Ni2In3 in P-3m1 was studied in PBEsol, where its cell volume (5 atoms) equals 86.67 Å³ and its volume per atom equals 17.33 Å³.
Within MACE-MPA-0 (machine-learned potential), orthorhombic RbLiBr2 in Immm is found to have a cell volume of 533.0 Å³, a number of formula units Z of 4 and a volume per atom of 33.31 Å³.
Within PBEsol, tetragonal VRuCoGa in P4mm is found to have a cell volume (4 atoms) of 49.66 Å³ and a volume per atom of 12.41 Å³.
Within r2SCAN, Li4CoNiN2 in P6/mmm is found to have a cell volume of 86.16 Å³ and a number of atoms in the cell of 8.
Within PET-OMAD-S (machine-learned potential), tetragonal CaGaSiN in P4/nmm is found to have a cell volume (8 atoms) of 133.1 Å³.
cubic VCo2Ge in Fm-3m was studied in PBEsol, where its cell volume equals 184.3 Å³ and its number of formula units Z equals 4.
trigonal CsK2PrSb2O6 in P-3 was studied in r²SCAN+rVV10, where its cell volume (Z = 1) equals 254.2 Å³.
monoclinic hafnium titanate (HfTiO4) in C2/m was studied in MACE-MPA-0+D3(BJ) (machine-learned potential), where its cell volume equals 309.5 Å³ and its number of atoms in the cell equals 24.
tetragonal RuAgO4 in I-4 was studied in MACE-MPA-0 (machine-learned potential), where its cell volume (12 atoms) equals 241.7 Å³ and its volume per atom equals 20.14 Å³.
Within optB88-vdW, HgTe in F-43m is found to have a cell volume of 280.7 Å³, a number of atoms in the cell of 8 and a volume per atom of 35.09 Å³.
Within GFN1-xTB (tight binding), tetragonal GaAl2P3 in I-4m2 is found to have a cell volume (12 atoms) of 261.2 Å³ and a volume per atom of 21.77 Å³.
Within LDA, hexagonal Au2Ag3In in P-6m2 is found to have a cell volume of 103.5 Å³, a number of atoms in the cell of 6 and a volume per atom of 17.25 Å³.
monoclinic Pb7Bi4Se13 in C2/m was studied in optB86b-vdW, where its cell volume equals 1411 Å³, its number of atoms in the cell equals 48 and its volume per atom equals 29.39 Å³.
trigonal RbHgScF6 in P312 was studied in vdW-DF-C09, where its cell volume (9 atoms) equals 167.7 Å³ and its volume per atom equals 18.63 Å³.
Within non-SCC DFTB (tight binding), beta-Si3N4 in P63/m is found to have a cell volume (14 atoms) of 146.5 Å³.
BaPd2As2 in P4/mmm was studied in PBEsol, where its cell volume (Z = 1) equals 105.8 Å³ and its volume per atom equals 21.17 Å³.